{"formula": "Ge0.46Se0.38Sb0.16 glass", "xc": "r2SCAN meta-GGA", "remark": "a learned potential made the glass", "ε(0)": 21.629}
{"formula": "Ba5TeS4", "sg": "C2/m", "xc": "r2SCAN+rVV10", "volume per atom [Å3/atom]": 34.6}
{"formula": "Cs2PbHgCl6", "sg": "Fm-3m", "case": "-2.4% uniaxial strain along [111]", "xc": "HSE06 hybrid DFT", "remark": "doubtful", "electron effective mass m* [m₀]": 0.28}
{"formula": "GdFe5", "sg": "P6/mmm", "case": "neutral missing Fe atom (6-fold site), 36-atom cell, Fe-rich", "xc": "PET-OMat-S (machine-learned potential)", "energy of formation [eV]": 1.52}
{"formula": "Ba4Zn6AlTlSn8", "sg": "I-42m", "xc": "HSE03", "computed band gap [eV]": 0.00}
{"formula": "Tm3InN", "sg": "Pm-3m", "xc": "r2SCAN meta-GGA", "modulus of elasticity in shear [GPa]": 78, "E [GPa]": 186}
{"formula": "Ta6Mo2Os", "sg": "C2/m", "xc": "r2SCAN meta-GGA", "interband part of Im ε(ω) at a photon energy of 3 eV": 24, "interband part of Im ε(ω) at a photon energy of 5 eV": 14}
{"formula": "ErAl2Ge2", "sg": "P-3m1", "xc": "r2SCAN meta-GGA", "remark": "metallic, and in good metals electrons carry most of the heat", "Wiedemann–Franz electronic thermal conductivity at 300 K [W/mK]": 43, "B/G": 1.98, "longitudinal sound velocity [km s⁻¹]": 4.73, "transverse wave speed c_T [km s⁻¹]": 2.60, "mean sound velocity v_m [km s⁻¹]": 2.90, "Debye temperature (Θ_D) [K]": 316, "glass limit of κ_lat [W/mK]": 0.74}
{"formula": "orthorhombic terbium chromite", "xc": "r2SCAN+U", "C44 [GPa]": 95.0, "C55 [GPa]": 122, "C66 [GPa]": 124}
{"formula": "Cu2MgIn2S5", "sg": "C2221", "xc": "r2SCAN meta-GGA", "crystallographic density D_x [g cm⁻³]": 4.18, "energy above the lowest-energy combination of other phases [meV/atom]": 12, "E_coh [eV atom⁻¹]": 3.74}
{"formula": "Y6AsS5", "sg": "C2/m", "xc": "r2SCAN meta-GGA", "C46 [GPa]": 32.9}
{"formula": "AlGaN (Al content 12.5%)/In0.0625Al0.1875Ga0.75N interface, coherently strained to (0001)-oriented GaN", "xc": "HSE06+SOC", "remark": "this method failed a lab check: barrier for holes", "valence-band edge of Al0.125Ga0.875N above that of In0.0625Al0.1875Ga0.75N [eV]": -0.0513}
{"formula": "Na2AgMnBr5", "sg": "Cmc2_1", "xc": "r2SCAN+U+rVV10", "Bader partial charge averaged over Na sites [e]": 0.89, "Bader partial charge averaged over Ag sites [e]": 0.48, "Bader partial charge averaged over Mn sites [e]": 1.31, "Bader partial charge averaged over Br sites [e]": -0.72}
{"formula": "ScPt5Ga", "sg": "P4/mmm", "xc": "r2SCAN meta-GGA", "computed electronic band gap E_g with SOC included [eV]": 0.00}
{"formula": "Ru2C", "sg": "Pnnm", "xc": "r2SCAN meta-GGA", "volume per atom [Å3/atom]": 11.3}
{"formula": "CdZn4Se5", "sg": "I-4m2", "xc": "HSE06+D3", "net magnetic moment μ [μB per atom]": 0.00}
{"formula": "MgScON", "sg": "P4/mmm", "xc": "r2SCAN meta-GGA", "electron effective mass m* [m₀]": 0.30}
{"formula": "ScTc2Be9", "sg": "P6_3/mmc", "xc": "r2SCAN meta-GGA", "volume per atom [Å3/atom]": 9.8}
{"formula": "CsPd2Hg", "sg": "R-3m", "xc": "r2SCAN meta-GGA", "V_zz at the Cs nucleus [×10²¹ V/m²]": -12.1, "(V_xx − V_yy)/V_zz at the Cs site": 0.00, "Cs quadrupolar coupling constant C_Q (absolute value) [MHz]": 1.00, "max. NQR freq. (Cs) [MHz]": 0.215, "(V_xx − V_yy)/V_zz at the Pd site": 0.00}
{"formula": "zinc-blende magnesium sulphide", "xc": "HSE06+BSE", "589 nm refractive index with excitonic contributions included": 2.208, "experiment": "MgS (B1, Fm-3m): refractive index 2.271 (at 589 nm)"}
{"formula": "LiZn4GaN4", "sg": "C2", "xc": "HSE06 hybrid DFT", "formation energy [eV atom⁻¹]": -0.06}
{"formula": "Y2CoSi3", "sg": "P6/mmm", "xc": "r2SCAN meta-GGA", "bulk modulus B_0 [GPa]": 111}
{"formula": "ScIn2N3(11-20) surface", "sg": "P3m1", "case": "7.0 Å film", "xc": "GGA-PBEsol", "surface energy σ [J m⁻²]": 1.51}
{"formula": "elpasolite Rb2NaAlF6", "case": "at 300 K", "xc": "r2SCAN meta-GGA", "cubic force at classical thermal amplitudes (% of harmonic)": 19, "4ph percentage of the scattering rate of heat-carrying modes": 17, "percentage of κ_lat carried by phonon coherences": 6}